Simulation summary

We ran r²SCAN with HSE06 band edges on interstitial Si in Ga2SiS (I-42d) (in the growth that favours it most) and found that its formation energy at the VBM for charge state +4 is 2.17 eV, its formation energy at the VBM for charge state +3 is 1.92 eV, its formation energy at the VBM for charge state +2 is 1.46 eV, its formation energy at the VBM for charge state +1 is 2.05 eV, its formation energy at the VBM for charge state 0 is 3.05 eV and its formation energy at the VBM for charge state -1 is 4.43 eV.